Calculated properties

crystal	space group	functional	transparency bandwidth above the lowest plasmon energy [eV]	width of the spectral range with hyperbolic behavior [eV]	CIELAB chroma	lightness index L*	a*	yellowness (b*)
Y2SbO2	I4/mmm	DFT-r2SCAN	0.62	1.95	51	67	30	41
Zr3CdC	Pm-3m	DFT-r2SCAN	0.05	0.00	7	76	1	-7
NaSrPo3	Cmcm	r2SCAN+rVV10	0.00	2.16	46	80	-3	46
KBa2Bi3O9	P-3m1	DFT-r2SCAN	0.55	0.00	20	29	-7	-19
NaCa2N	R-3m	r2SCAN+rVV10	0.00	0.68	12	58	9	7
Sr3Bi4I2	I4/mmm	DFT-r2SCAN	0.00	1.99	20	84	-3	20
YHf3S6	C2/m	DFT-r2SCAN	0.00	0.77	15	49	12	-9
LuB6	Pm-3m	DFT-r2SCAN	0.18	0.00	21	46	-5	-20